DFT results

Formula & Space group & System & Theory & Result \\
\hline
Cu$_{2}$CaSiSe$_{4}$ & I$\bar{4}$2m & - & DFT-r2SCAN & volume 23.1 Å³ per atom \\
C$_{10}$H$_{10}$F$_{3}$NO$_{7}$ & P$\bar{1}$ & - & r2SCAN+rVV10 & mean Bader basin volume (C) 5.9 Å³; mean Bader basin volume (H) 4.9 Å³; mean Bader basin volume (O) 15.7 Å³; mean Bader basin volume (N) 12.8 Å³; mean Bader basin volume (F) 14.9 Å³ \\
Ti$_{5}$Ge$_{3}$N & P6$_{3}$/mcm & - & DFT-r2SCAN & superconducting gap 0.036 meV; London penetration depth 92 nm; coherence length 1100 nm; Sommerfeld coefficient with phonon enhancement 15 mJ/(K² mol of formula units); states of both spins at Fermi level 0.50 per eV per atom; plasma energy 2.5 eV \\
LaY3V4O16 & C222 & at 600 K & DFT-r2SCAN & lattice thermal conductivity (a) 3.9 W/(m K); lattice thermal conductivity (b) 2.8 W/(m K); lattice thermal conductivity (c) 2.8 W/(m K) \\